r2SCAN+rVV10 predicts that Ni22Ge7S4 (Cm) has a cell volume V (66 atoms) of 827.0 Å³ and a volume per atom of 12.53 Å³.
DFT (r2SCAN) gives Ag2CdSiS4 (Pc) a cell volume V (Z = 2) of 357.1 Å³.
DFT-PBEsol gives CaZrMn4Si4 (C2/m) a cell volume V (20 atoms) of 293.2 Å³ and a volume per atom of 14.66 Å³.
rVV10 predicts that PtTeSeS3 (P-1) has a cell volume V (Z = 2) of 281.1 Å³.
DFT (r2SCAN) gives TiNb7Si8O32 (I-42m) a cell volume V of 1013 Å³ and a number of atoms in the cell of 96.
DFT (r2SCAN) predicts that Au8CuGe2 (C2/m) has a cell volume V of 385.0 Å³ and a number of formula units Z of 2.
GFN1-xTB (tight binding) predicts that Ga4P3As (P-4m2) has a cell volume V (8 atoms) of 183.0 Å³.
r2SCANh gives Gd2MgZrO6 (P21/c) a cell volume V of 248.0 Å³, a number of formula units Z of 2 and a volume per atom of 12.40 Å³.
r2SCAN+rVV10 gives CsLa2CuSe4 (Cmcm) a cell volume V (32 atoms) of 957.1 Å³.
DFT-PBEsol predicts that Ga2AlP2Sb (Imm2) has a cell volume V of 274.0 Å³, a number of atoms in the cell of 12 and a volume per atom of 22.83 Å³.
DFT-PBEsol predicts that Au6CSi2 (P-62m) has a cell volume V (Z = 1) of 146.3 Å³.
SCAN predicts that Cs3Sb2Br9 (P-3m1) has a cell volume V (14 atoms) of 529.5 Å³.
optPBE-vdW gives La2Pt3ZnSn4 (P-4m2) a cell volume V of 235.1 Å³ and a number of atoms in the cell of 10.
DFT (r2SCAN) gives Ba3MoB2O9 (P1) a cell volume V (Z = 1) of 225.8 Å³ and a volume per atom of 15.05 Å³.
r2SCAN+rVV10 predicts that MgMnZn (P4/nmm) has a cell volume V of 87.26 Å³ and a number of atoms in the cell of 6.
DFT (r2SCAN) predicts that Li3Mg22TiGe13 (R3) has a cell volume V (hexagonal axes, 117 atoms) of 2472 Å³.
r2SCAN+rVV10 predicts that LaAgSI2 (R-3m) has a cell volume V (hexagonal axes) of 1028 Å³ and a number of atoms in the cell of 30.
r2SCAN+rVV10 gives C4H6O4Zn (P21/c) a cell volume V (Z = 4) of 595.8 Å³.
DFT (r2SCAN) gives cubic antiperovskite Ca3GeO (Pm-3m) a cell volume V of 104.8 Å³ and a number of formula units Z of 1.
SevenNet-l3i5 (machine-learned potential) predicts that TaNi2 (Fd-3m) has a cell volume V (24 atoms) of 308.9 Å³.
SCAN predicts that KIBr2 (P63/mmc) has a cell volume V of 383.8 Å³, a number of atoms in the cell of 8 and a volume per atom of 47.98 Å³.
DFT-PBEsol predicts that Ag2PbSnO4 (P-6m2) has a cell volume V of 131.5 Å³ and a number of atoms in the cell of 8.
SevenNet-0 (machine-learned potential) gives Ba2Ti2SnO8 (C2/m) a cell volume V of 404.9 Å³ and a number of formula units Z of 2.
DFT-PBEsol predicts that Li7Si2 (R-3m) has a cell volume V (hexagonal axes, 27 atoms) of 379.1 Å³.